First-principles data

HSE run on Cd3In2GaSb3S3 (Cm) finished: unit cell volume = 704.6 Å³, number of atoms in the cell = 24, volume per atom = 29.36 Å³
GGA-PBE run on YAlO3 (R-3c) finished: volume of the conventional unit cell (hexagonal axes, Z = 6) = 311.9 Å³
r²SCAN run on SrScAg2Ga2 (P-3m1) finished: cell volume = 132.9 Å³, number of atoms in the cell = 6, volume per atom = 22.15 Å³
GGA-PBE run on antiperovskite Fe3GaN finished: cell volume V (5 atoms) = 54.55 Å³
HISS run on Sn2GePb9 (P3m1, #156) finished: unit-cell volume = 454.5 Å³, number of formula units Z = 1
HSE run on ScMnAsO (P4/nmm, #129) finished: unit cell volume = 129.9 Å³, number of atoms in the cell = 8
PET-MAD-S 1.6 (machine-learned potential) run on W3NbGeSi7 (P4mm) finished: unit cell volume (Z = 1) = 165.5 Å³
DFT-LDA run on GaSb4P2As3 (I-4m2, #119) finished: unit cell volume (Z = 2) = 535.1 Å³
r²SCAN run on Tl5BiSe4 (C2/m) finished: unit cell volume (20 atoms) = 643.4 Å³
HSE run on ZnCuSnSiAs4 (I-4, #82) finished: volume of the unit cell (Z = 2) = 364.5 Å³, volume per atom = 22.78 Å³
r²SCAN run on Na2Mg5HfTa4Ru4 (I4mm) finished: volume of the unit cell = 635.5 Å³, number of atoms in the cell = 32, volume per atom = 19.86 Å³
Tersoff (force field) run on CSi3 (P3m1, #156) finished: cell volume V (4 atoms) = 57.82 Å³, volume per atom = 14.46 Å³
r²SCAN run on YF2 (I4/mmm, #139) finished: cell volume = 83.46 Å³, number of atoms in the cell = 6
r²SCAN run on Ga3Al5Sb8 (Cm, #8) finished: cell volume V = 937.7 Å³, number of atoms in the cell = 32
r2SCAN+rVV10 run on ThOs2Si (Cmcm, #63) finished: volume of the conventional unit cell = 302.7 Å³, number of formula units Z = 4, volume per atom = 18.92 Å³
GGA-PBEsol run on chalcopyrite AgGaS2 (I-42d) finished: volume of the unit cell (Z = 4) = 339.6 Å³
r²SCAN run on Co6Pd (I4/mmm, #139) finished: unit cell volume (Z = 2) = 161.1 Å³
GGA-PBE run on Ge3C (P3m1, #156) finished: cell volume V (Z = 2) = 142.2 Å³
GGA-PBEsol run on Cs2PoSeS (Imm2) finished: unit-cell volume (Z = 2) = 353.1 Å³
r²SCAN run on Ca2GeAs2 (Cmc21) finished: unit cell volume = 488.6 Å³, number of formula units Z = 4
r2SCAN+U run on Li2CuW2O8 (P-1, #2) finished: cell volume (Z = 1) = 139.1 Å³
MACE-MPA-0 (machine-learned potential) run on Ti4Co7Ge3Si3 (R3m) finished: cell volume (hexagonal axes) = 647.6 Å³, number of atoms in the cell = 51
MS0 run on CsLi2Cl3 (P-4m2, #115) finished: cell volume V (6 atoms) = 150.9 Å³
r2SCANh run on Hf2SnO6 (P21/c, #14) finished: conventional cell volume = 416.9 Å³, number of formula units Z = 4, volume per atom = 11.58 Å³